Crystal & Theory & Remark & Result \\
\hline
Ag(111) bonded to TiO2-terminated BaTiO$_{3}$(001) & r2SCAN+rVV10 & this method failed a lab check: a work of adhesion's change between two substrates & interfacial work of separation 0.900 J/m^2; adhesion energy W$_{ad}$ (capped at twice the metal's surface energy) 0.899 J/m^2; Young–Dupré contact angle 106 degrees \\
TaRu(101) deposited on Au(100), coincidence cell 3 & r2SCAN+rVV10 & - & interfacial work of separation 3.58 J/m^2; smallest cross-interface atomic separation 2.64 Å; V$_{CPD}$ -0.527 eV \\
AgMg(110) on Hf-ended SrHfO3(101) (orthorhombic perovskite structure) & r2SCAN+rVV10 & this method failed a lab check: a work of adhesion's change between two substrates & interfacial work of separation 1.09 J/m^2; adhesion energy W$_{ad}$ (capped at twice the metal's surface energy) 1.09 J/m^2; Young–Dupré contact angle 90 degrees \\
tetragonal GeO$_{2}$(110) deposited on InGaSb$_{2}$(100) [zincblende (110)] & r2SCAN+rVV10 & - & interfacial work of separation 1.07 J/m^2; smallest cross-interface atomic separation 1.95 Å; interface dipole potential step ΔV 1.40 eV \\
Na(110) deposited on Ti$_{5}$Si$_{3}$(10-10) & r2SCAN+rVV10 & - & interfacial work of separation 1.17 J/m^2; smallest cross-interface atomic separation 2.95 Å; V$_{CPD}$ -1.75 eV \\
Ti$_{2}$C(110) deposited on YbHg(110) & r2SCAN+rVV10 & - & interfacial work of separation 2.48 J/m^2; smallest cross-interface atomic separation 2.71 Å; V$_{CPD}$ 0.23 eV \\
Ti$_{8}$Se$_{3}$(001) deposited on NiTe$_{2}$(0001) & r2SCAN+rVV10 & - & interfacial work of separation 1.93 J/m^2; smallest cross-interface atomic separation 2.69 Å; V$_{CPD}$ -0.923 eV \\
Fm-3m NaI(100) on Fm-3m CaTe(100) & r2SCAN+rVV10 & - & interfacial work of separation 0.589 J/m^2; smallest cross-interface atomic separation 3.13 Å; interface dipole potential step ΔV -0.446 eV \\
Pb(001) bonded to Li$_{3}$PO$_{4}$(110) & r2SCAN+rVV10 & this method failed a lab check: a work of adhesion's change between two substrates & interfacial work of separation 0.25 J/m^2; adhesion energy W$_{ad}$ (capped at twice the metal's surface energy) 0.25 J/m^2; Young–Dupré contact angle 117 degrees \\
Ir$_{4}$Si$_{5}$(001) deposited on CsN$_{3}$(112) & r2SCAN+rVV10 & this method failed a lab check: work of separation & interfacial work of separation 0.956 J/m^2 \\
Ho$_{2}$O$_{3}$(110) deposited on MgO(100) & r2SCAN+rVV10 & - & interfacial work of separation 0.996 J/m^2; smallest cross-interface atomic separation 2.10 Å; interface dipole potential step ΔV -0.298 eV \\
TiAl(101) deposited on CaO(100) & r2SCAN+rVV10 & this method failed a lab check: work of separation & interfacial work of separation 1.05 J/m^2 \\
Pr$_{2}$O$_{2}$Se(0001) deposited on Al$_{2}$TiO$_{5}$(010) & r2SCAN+rVV10 & - & interfacial work of separation 1.36 J/m^2; smallest cross-interface atomic separation 1.78 Å; interface dipole potential step ΔV -1.43 eV \\
FeCo(110) deposited on KZnF$_{3}$(110) & r2SCAN+rVV10 & this method failed a lab check: work of separation & interfacial work of separation 1.02 J/m^2 \\
Hf$_{3}$Ge(100) deposited on NbRh$_{3}$(100) & r2SCAN+rVV10 & - & interfacial work of separation 4.75 J/m^2; smallest cross-interface atomic separation 2.44 Å; V$_{CPD}$ -0.96 eV \\
TiN(001) on TiSi(110) (FeB structure) & r2SCAN+rVV10 & - & interfacial work of separation 1.84 J/m^2; adhesion energy W$_{ad}$ (capped at twice the metal's surface energy) 1.84 J/m^2; Young–Dupré contact angle 88 degrees; interfacial spacing d 1.95 Å \\